DFT results

* orthorhombic Ti3Nb3Si4 in No. 38: r²SCAN volume of the conventional unit cell (20 atoms) 308.6 Å³